First-principles data

DFT-r2SCAN run on lithium chloride [P6_3/mmc], (11-20) slab, 10.6 Å film finished: γ_surf = 0.31 J/m2
DFT-r2SCAN run on Cu6PtO8 [Immm], (011) surface finished: γ_surf = 0.99 J/m2
DFT-HSE06 run on Ga2Sr5 [C2/c], (001) slab, 12.1 Å film (remark: doubtful: it includes the strain energy of another functional's geometry) finished: γ_surf = 0.57 J/m2
DFT-r2SCAN run on Hf8N [Pnnm], (110) slab finished: γ_surf = 2.30 J/m2
DFT-PBEsol run on CuCo6 [C2/m], (001) slab, 7.3 Å film finished: γ_surf = 3.02 J/m2
DFT-r2SCAN run on Fe9AsTe7 [P4mm], (110) slab finished: γ_surf = 0.81 J/m2
DFT-r2SCAN run on AuAsO3 [C2/m], (100) surface, 4.8 Å film finished: γ_surf = 0.48 J/m2
DFT-r2SCAN run on MAB phase manganese aluminum boride, (151) slab finished: γ_surf = 2.27 J/m2
DFT-r2SCAN run on ZnMg2N2 [P6_3/mmc], (10-10) slab finished: γ_surf = 1.39 J/m2
DFT-PBEsol run on TlCu3Ti2S5 [P21/m], (010) surface finished: γ_surf = 0.35 J/m2
DFT-r2SCAN run on SnIn2Fe8 [C2/m], (112) slab finished: γ_surf = 1.49 J/m2
r²SCAN+rVV10 run on Bi4GeSe7 [P-3m1], (10-14) surface finished: γ_surf = 0.44 J/m2
PET-OMat-S (machine-learned potential) run on Pd2BaGe [P6_3/mmc], (11-20) slab, 8.8 Å film finished: γ_surf = 0.70 J/m2
DFT-r2SCAN run on SnPdMg [R-3m], (0001) slab, another cut finished: γ_surf = 0.95 J/m2
DFT-r2SCAN run on chalcopyrite zinc tin nitride [I-42d], (101) slab, top layer half a plane of N, then Zn, N and Sn finished: γ_surf = 2.22 J/m2
DFT-r2SCAN run on Ru2TaSc [Fm-3m], (111) slab finished: γ_surf = 2.79 J/m2
DFT (LDA) run on TiGeO4 [I-4m2], (100) slab, 9.3 Å film (remark: doubtful: it includes the strain energy of another functional's geometry) finished: γ_surf = 1.21 J/m2
DFT-r2SCAN run on La2ZnO4 [C2/m], (010) surface, ending in La2ZnO4 over La2ZnO4 finished: γ_surf = 0.76 J/m2
DFT-r2SCAN run on Ni4La3Si2 [C2/m], (010) slab, 4.0 Å film finished: γ_surf = 1.27 J/m2
DFT-r2SCAN run on Rb2In3 [I4/mmm], (102) surface, ending in RbIn2 over Rb2In2 finished: γ_surf = 0.28 J/m2
optB86b-vdW run on Mg2NbPd3 [P4/mmm], (101) surface, 14.1 Å film (remark: doubtful: it includes the strain energy of another functional's geometry) finished: γ_surf = 1.89 J/m2
DFT-r2SCAN run on cotunnite-type zirconia [Pnma], (011) slab finished: γ_surf = 1.34 J/m2 [experiment: ZrO2 (amorphous): mean surface energy = 0.5 J/m² (surface in air, drop solution calorimetry)]
DFT-r2SCAN run on YNi2In [P63/mmc], (10-10) surface, 11.3 Å film finished: γ_surf = 1.67 J/m2
DFT-HSE06 run on Co4Ir5 [I4/mmm], (110) slab, 11.0 Å film (remark: not the ground state; doubtful: it includes the strain energy of another functional's geometry) finished: γ_surf = 1.96 J/m2